First-principles data

| compound | symmetry | system | method | remark | result |
|---|---|---|---|---|---|
| Mg$_4$GeSe$_3$S$_2$ | Cm | - | HISS | - | V/N 19.7 A^3/atom |
| W$_2$IrRh | I4/mmm | point defect $\mathrm{Va_{Ir}}^{×}$, supercell size: 32 atoms | HSEsol | - | N(E) within ~0.4 eV of E$_F$ 0.441 states/eV per atom |
| Ca$_2$Mg$_3$H$_{10}$ | C2/m | - | r2SCAN | - | r2SCAN band gap without spin-orbit coupling 3.04 eV |
| Rb$_2$P$_3$ | Fmmm | - | r2SCAN + SOC | The undoped crystal's own electrons and holes change the coefficient by 10 μV/K or more up to 10¹⁸ per cm³ at 900 K, and the second set's often at heavier doping and lower temperature too. Those values hang on the gap, and on giving electrons and holes the same relaxation time. r2SCAN usually makes a gap too narrow. HSE06 gives these bands a gap of 1.35 eV | ratio of electrical conductivity to relaxation time at 600 K without doping 0.00033 ×10¹⁸ per Ω m s; ratio of electrical conductivity to relaxation time at 900 K without doping 0.013 ×10¹⁸ per Ω m s |
| P42/mnm CoGa3(001) on Pnnm In4Te3(010) | - | - | r2SCAN+rVV10 | this method failed a lab check: work of separation | work per unit area to separate the interface into two free surfaces 1.23 J/m^2 |
| Cs$_2$Zn$_3$S$_4$ | Ibam | - | r2SCAN+rVV10 | - | d$_{NN}$(Zn–S) 2.32 Å; d$_{NN}$(Cs–S) 3.52 Å |
| Ti$_3$MoC$_4$ | I4/mmm | - | HSE06 | - | calculated electronic band gap 0.00 eV |
| Y2Ni2Si2C | C2/m | - | r2SCAN | - | Fermi-level DOS projected onto Y 4d orbitals (per eV per Y atom) 0.66; Fermi-level DOS projected onto Ni 3d orbitals (per eV per Ni atom) 0.71; Fermi-level DOS projected onto Si 3p orbitals (per eV per Si atom) 0.31; Fermi-level DOS projected onto C 2p orbitals (per eV per C atom) 0.57 |